Task: estimate the DFT (LDA) result for InGa2AlSb4 in P-42m, No. 111.
Answer: wavenumber of the lowest-lying optical phonon at the Brillouin zone centre (negative if imaginary) 41.98 cm⁻¹

Task: estimate the DFT-r2SCAN result for Sn7S2Se2Te3 in R-3m.
Answer: wavenumber of the lowest-lying optical phonon at the Brillouin zone centre (negative if imaginary) -76.54 cm⁻¹

Q: What does DFT-PBEsol give for MgCd3Zn2Se6 in P3m1 (+1.6% biaxial strain in the (11-20) plane)?
A: The wavenumber of the lowest-lying optical phonon at the Brillouin zone centre (negative if imaginary) is 22.52 cm⁻¹.

Task: estimate the DFT-PBEsol result for V2S3 in R-3c, No. 167 (at 4 GPa).
Answer: wavenumber of the lowest-lying optical phonon at the Brillouin zone centre (negative if imaginary) 148.3 cm⁻¹

Q: What does PET-OMAD-S (machine-learned potential) give for TaV3C4 in Pm-3m, No. 221?
A: The wavenumber of the lowest-lying optical phonon at the Brillouin zone centre (negative if imaginary) is 154.2 cm⁻¹.

Q: What does DFT-r2SCAN give for Hf2MoSiC4 in P3m1?
A: The wavenumber of the lowest-lying optical phonon at the Brillouin zone centre (negative if imaginary) is 36.04 cm⁻¹.

Task: estimate the PET-OMat-S (machine-learned potential) result for NbTaMo4 in Cmmm, No. 65 (under +4.5% shear between [100] and [001]).
Answer: wavenumber of the lowest-lying optical phonon at the Brillouin zone centre (negative if imaginary) 150.8 cm⁻¹

Task: estimate the DFT-r2SCAN result for Zn3CdSSe2Te in P1, No. 1 (uniaxial [001] strain of +0.8%).
Answer: wavenumber of the lowest-lying optical phonon at the Brillouin zone centre (negative if imaginary) 59.71 cm⁻¹, direction-averaged optical dielectric constant 6.620 and long-wavelength index of refraction (isotropic average) 2.573

Q: What does PET-MAD-S 1.6 (machine-learned potential) give for KScCdF6 in P312, No. 149?
A: The wavenumber of the lowest-lying optical phonon at the Brillouin zone centre (negative if imaginary) is 71.99 cm⁻¹.

Q: What does DFT-r2SCAN give for Zr3C2 in P-3m1 (+1.5% biaxial strain in the (11-20) plane)?
A: The wavenumber of the lowest-lying optical phonon at the Brillouin zone centre (negative if imaginary) is 114.2 cm⁻¹.

Task: estimate the DFT (LDA) result for cinnabar-type CdTe in P3121, No. 152 (uniaxial [1-100] strain of +0.5%).
Answer: wavenumber of the lowest-lying optical phonon at the Brillouin zone centre (negative if imaginary) 26.84 cm⁻¹

Task: estimate the MACE-MPA-0 (machine-learned potential) result for Nb4Mo3Pt in Pmmm, No. 47.
Answer: wavenumber of the lowest-lying optical phonon at the Brillouin zone centre (negative if imaginary) 80.79 cm⁻¹

Task: estimate the vdW-DF-C09 result for SrMg2H6 in P-31m (-2.25% biaxial strain in the (11-20) plane, other dimensions held).
Answer: wavenumber of the lowest-lying optical phonon at the Brillouin zone centre (negative if imaginary) -71.91 cm⁻¹

Task: estimate the Stillinger-Weber (force field) result for HgZn5S4Te2 in R3.
Answer: wavenumber of the lowest-lying optical phonon at the Brillouin zone centre (negative if imaginary) 73.08 cm⁻¹

Q: What does DFT-HSE06 give for MgLa2Hg3 in P4/mmm (remark: doubtful: it relaxed to a cell whose proportions differ from the given one's by over 8%)?
A: The wavenumber of the lowest-lying optical phonon at the Brillouin zone centre (negative if imaginary) is 38.42 cm⁻¹.

Task: estimate the MACE-MPA-0+D3(BJ) (machine-learned potential) result for In3Ga5P2As6 in R3m, No. 160 (+1.6% (0001) biaxial strain).
Answer: wavenumber of the lowest-lying optical phonon at the Brillouin zone centre (negative if imaginary) 25.09 cm⁻¹

Task: estimate the MACE-MPA-0 (machine-learned potential) result for Ba2MnTeO6 in Fm-3m (+1.5% biaxial strain in the (001) plane) (remark: not the ground state).
Answer: wavenumber of the lowest-lying optical phonon at the Brillouin zone centre (negative if imaginary) 87.85 cm⁻¹

Task: estimate the DFT-r2SCAN result for LaAuGa6 in P4/mmm, No. 123 (+1% (100) biaxial strain).
Answer: wavenumber of the lowest-lying optical phonon at the Brillouin zone centre (negative if imaginary) 50.22 cm⁻¹

Q: What does PET-OMat-S (machine-learned potential) give for Ni2CuPb in I4/mmm, No. 139?
A: The wavenumber of the lowest-lying optical phonon at the Brillouin zone centre (negative if imaginary) is 111.1 cm⁻¹.

Task: estimate the PET-OMAD-S (machine-learned potential) result for IrRhAgGa in F-43m, No. 216.
Answer: wavenumber of the lowest-lying optical phonon at the Brillouin zone centre (negative if imaginary) 133.6 cm⁻¹

Q: What does DFT-r2SCAN give for Ta3In in P4/mmm, No. 123 ((100) biaxial strain, ε_∥ = +2.4%, ε_⊥ = 0)?
A: The wavenumber of the lowest-lying optical phonon at the Brillouin zone centre (negative if imaginary) is 99.90 cm⁻¹.

Task: estimate the DFT-r2SCAN result for BeCd3O4 in I-42m, No. 121 (constrained to the BeZn3O4 lattice).
Answer: wavenumber of the lowest-lying optical phonon at the Brillouin zone centre (negative if imaginary) -103.5 cm⁻¹

Task: estimate the PET-OMAD-S (machine-learned potential) result for CdSnSeTe in R3m, No. 160.
Answer: wavenumber of the lowest-lying optical phonon at the Brillouin zone centre (negative if imaginary) 15.49 cm⁻¹

Q: What does DFT-PBEsol give for V3GaC in Pm-3m?
A: The wavenumber of the lowest-lying optical phonon at the Brillouin zone centre (negative if imaginary) is 183.0 cm⁻¹.